Simulation summary

Compound, Space group, Functional, Result
Sr3PbNiO6, R-3c, r²SCAN+U, √⟨u²⟩ per Cartesian component for Sr at 0 K 0.039 Å; √⟨u²⟩ per Cartesian component for Pb at 0 K 0.028 Å; √⟨u²⟩ per Cartesian component for Ni at 0 K 0.038 Å; √⟨u²⟩ per Cartesian component for O at 0 K 0.058 Å
Tm2MgSe4, Fd-3m, r²SCAN+rVV10, √⟨u²⟩ per Cartesian component for Tm at 0 K 0.036 Å; √⟨u²⟩ per Cartesian component for Mg at 0 K 0.059 Å; √⟨u²⟩ per Cartesian component for Se at 0 K 0.043 Å